r2SCAN with spin–orbit coupling gives the strontium gallium phosphide Sr3Ga2P4 [C2/c] a undoped conductivity over relaxation time (best conducting, 900 K) of 0.0015 ×10¹⁸ per Ω m s, a undoped conductivity over relaxation time (second, 900 K) of 0.00083 ×10¹⁸ per Ω m s and a undoped conductivity over relaxation time (third, 900 K) of 0.00068 ×10¹⁸ per Ω m s.
HSE06 with spin–orbit coupling predicts that chalcopyrite CdGeAs2 has a undoped conductivity over relaxation time (300 K) of 2.3e-05 ×10¹⁸ per Ω m s, a undoped conductivity over relaxation time (600 K) of 0.012 ×10¹⁸ per Ω m s and a undoped conductivity over relaxation time (900 K) of 0.13 ×10¹⁸ per Ω m s.
HSE06 with spin–orbit coupling gives InSbTe2 [R3m] a undoped conductivity over relaxation time (a, 300 K) of 7.5 ×10¹⁸ per Ω m s, a undoped conductivity over relaxation time (a, 600 K) of 12 ×10¹⁸ per Ω m s, a undoped conductivity over relaxation time (a, 900 K) of 18 ×10¹⁸ per Ω m s, a undoped conductivity over relaxation time (c, 300 K) of 8.2 ×10¹⁸ per Ω m s, a undoped conductivity over relaxation time (c, 600 K) of 14 ×10¹⁸ per Ω m s and a undoped conductivity over relaxation time (c, 900 K) of 23 ×10¹⁸ per Ω m s.
r2SCAN with spin–orbit coupling predicts that the Th-Ga compound ThGa2 [P6/mmm] (remark: The undoped crystal's own electrons and holes change the coefficient by 10 μV/K or more up to 10²¹ per cm³ at 300 K, up to 10²¹ at 600 K and up to 10²¹ at 900 K, and the second set's often at heavier doping and lower temperature too. Those values, of which some even have their sign reversed, hang on the overlap, and on giving electrons and holes the same relaxation time. r2SCAN can close a real gap) has a undoped conductivity over relaxation time (a, 300 K) of 150 ×10¹⁸ per Ω m s, a undoped conductivity over relaxation time (a, 600 K) of 160 ×10¹⁸ per Ω m s, a undoped conductivity over relaxation time (a, 900 K) of 160 ×10¹⁸ per Ω m s, a undoped conductivity over relaxation time (c, 300 K) of 110 ×10¹⁸ per Ω m s, a undoped conductivity over relaxation time (c, 600 K) of 110 ×10¹⁸ per Ω m s and a undoped conductivity over relaxation time (c, 900 K) of 120 ×10¹⁸ per Ω m s.